DFT results

| Compound | Symmetry | Theory | Result |
|---|---|---|---|
| Ni5Pd3 | P4/mmm | r2SCAN | unit cell volume (8 atoms) 98.16 Å³; volume per atom 12.27 Å³ |
| fully lithiated graphite (LiC6) | - | PET-OMAD-S (machine-learned potential) | volume of the unit cell 59.10 Å³; number of formula units Z 1; volume per atom 8.443 Å³ |
| MnPt7Ge2 | No. 139 | r2SCAN | unit-cell volume (20 atoms) 319.2 Å³ |
| antimony arsenide | No. 12 | r2SCAN+rVV10 | unit cell volume (Z = 4) 218.8 Å³ |
| Ag4CuSi | No. 123 | r2SCAN | cell volume 107.9 Å³; number of formula units Z 1; volume per atom 17.99 Å³ |
| tungsten diphosphide | No. 36 | PET-MAD-S 1.6 (machine-learned potential) | volume of the unit cell (12 atoms) 177.8 Å³ |
| ordered Si0.25Ge0.75 | No. 160 | r2SCAN | volume of the unit cell (hexagonal axes, 24 atoms) 529.3 Å³ |
| Ta2NbCo9 | No. 166 | r2SCAN | unit cell volume (hexagonal axes, 36 atoms) 427.0 Å³ |
| NdCu3Ni4O12 | Im-3 | r2SCAN | conventional cell volume 372.4 Å³; number of atoms in the cell 40 |
| trizinc diborate | No. 2 | r2SCAN+rVV10 | conventional cell volume (44 atoms) 486.6 Å³; volume per atom 11.06 Å³ |
| YBrF | No. 129 | optB86b-vdW | unit cell volume 117.1 Å³; number of formula units Z 2 |
| CsBeAs | No. 194 | PET-MAD-S 1.6 (machine-learned potential) | unit cell volume 157.1 Å³; number of formula units Z 2 |